compound	symmetry	system	functional	remark	result
tetragonal TaIr₂Cu	I4/mmm, #139	-	r2SCAN meta-GGA	-	interband part of Im ε(ω) at a photon energy of 3 eV 24; interband part of Im ε(ω) at a photon energy of 5 eV 15
Sc2RhSi2	C2/m	(20-1) surface	r2SCAN meta-GGA	-	surface energy 1.32 J/m²
hexagonal NaSm₃GeS₇	P6₃, #173	-	r2SCAN meta-GGA	signs depend on the cell's orientation	second-order NLO tensor element d31 2.95 pm/V; second-order NLO tensor element d33 -0.06 pm/V
CsNaTe	P4/nmm	interstitial Na	HSE06 hybrid DFT	-	transition level ε(0/+) measured from the VBM 2.84 eV; donor ionization energy (0/+) 0.06 eV
tetragonal NbRh₂Pt	P4/mmm, #123	-	r2SCAN meta-GGA	-	niobium electric field gradient (V_zz) 0.54 ×10²¹ V/m²; asymmetry parameter of the electric field gradient at Nb 0.00; magnitude of e²qQ/h at the Nb site 4.15 MHz; highest nuclear quadrupole resonance frequency of niobium 0.691 MHz; rhodium electric field gradient (V_zz) -3.21 ×10²¹ V/m²
film of C(111) (Fd-3m) on PbS(100) (Fm-3m)	-	-	r²SCAN+rVV10	-	minimum distance across the interface d_min 1.85 Å
rhombohedral ordered K₀.₅Na₀.₅SrCl₃	R3, #146	-2.4% biaxial strain in the (10-10) plane, other dimensions held	HSE06 hybrid DFT	-	average nearest-neighbor distance 2.838 Å; smallest first-neighbour distance of chlorine 2.792 Å; maximum first-shell Cl–neighbour separation r_max 3.198 Å
rhombohedral Ta₂Nb₃Mo₂	R-3m, #166	(10-10) face	r2SCAN meta-GGA	-	surface energy 2.91 J/m²
CoAl(110)/Al-terminated LiAlO₂(101)	-	-	r²SCAN+rVV10 with HSE06 band edges	-	barrier height Φ_Bn 2.86 eV
MgZn2Te3	Cc	Te on Zn's site, site 4a at 0.0 0.25 0.5	r²SCAN+rVV10 with HSE06 band edges	-	transition level ε(+/2+) measured from the VBM 0.20 eV; transition level ε(+/2+) measured down from the CBM 2.39 eV; transition level ε(0/+) measured from the VBM 0.65 eV; donor ionization energy (0/+) 1.93 eV; acceptor ionization energy (-/0) 1.47 eV; transition level ε(-/0) measured down from the CBM 1.11 eV
cubic LaYCuZn	F-43m, #216	-	GGA-PBEsol	-	enthalpy of formation -0.19 eV/atom
orthorhombic ordered Ba₀.₅Ca₀.₅Si	Amm2, #38	-	r2SCAN meta-GGA	-	d_NN(Si–Si) 2.46 Å; d_NN(Ca–Si) 3.14 Å; d_NN(Ba–Si) 3.31 Å
tetragonal Cs₂GeCl₂Br₂	I4/mmm, #139	-	HSE06 hybrid DFT	-	calculated smallest valence-to-conduction band gap at the same k-point 2.279 eV
orthorhombic ordered V₃Ge₀.₇₅Si₀.₂₅	Pmmm, #47	-	r2SCAN meta-GGA	-	silicon electric field gradient (V_zz) -0.43 ×10²¹ V/m²; asymmetry parameter of the electric field gradient at Si 0.37
tetragonal ScFeCo₄Ga₂	I4₁/amd, #141	-	GGA-PBEsol	-	maximum atomic magnetic moment μ_max 2.65 Bohr magnetons; magnetization 0.62 T; spin polarization ratio at the Fermi energy (absolute value) 82 %; magnetic energy difference ΔE = E_other − E_FM (lowest-energy other order) 48 meV per magnetic atom
trigonal ordered In₀.₁₂₅Ga₀.₈₇₅Te₀.₁₂₅Se₀.₈₇₅	P3m1, #156	-	HSE06+D3(BJ)	-	calculated largest energy gap near the Fermi level 1.324 eV; calculated HOMO-LUMO energy gap ΔE_HL 1.324 eV